First-principles data

Within r²SCAN, F4HgYb [P4/mmm] is found to have an imaginary part of the interband dielectric function at 3 eV of 0.01 and an imaginary part of the interband dielectric function at 5 eV of 1.5.